Calculated properties

Compound & Theory & Calculated VBM–CBM gap [eV] \\
\hline
NaCl-type BaTe & GW (G0W0@PBE) & 2.48 \\